First-principles data

compound, symmetry, method, remark, result
Na2AsPS4, P1, optB86b-vdW, -, volume of the unit cell 180.6 Å³; number of formula units Z 1; volume per atom 22.57 Å³
trigonal In4AlGaSb6 (indium aluminum gallium antimonide), P3m1, DFT (PBE), -, volume of the conventional unit cell 825.3 Å³; number of atoms in the cell 24
tetragonal Cs-In compound Cs2In3, I4/mmm, r2SCAN meta-GGA, -, conventional cell volume 814.6 Å³; number of atoms in the cell 20; volume per atom 40.73 Å³
CoNiCu2, R3m, r2SCAN meta-GGA, -, cell volume V (hexagonal axes) 132.7 Å³; number of atoms in the cell 12
tetragonal ZnPbSb2 (zinc lead antimonide), I-42d, SevenNet-l3i5 (machine-learned potential), -, unit cell volume 548.2 Å³; number of atoms in the cell 16
tetragonal Ta-Ni-Rh-Zn compound TaNiRhZn, I-4m2, SevenNet-l3i5 (machine-learned potential), doubtful: it relaxed to a cell whose proportions differ from the given one's by over 8%, unit cell volume 112.9 Å³; number of atoms in the cell 8
tetragonal Sn2Si3C4Ge, I-4m2, DFT (PBEsol), -, unit cell volume 284.4 Å³; number of formula units Z 2
tetragonal AcLa2O4Br, P4/mmm, r2SCAN meta-GGA, -, unit cell volume (8 atoms) 166.3 Å³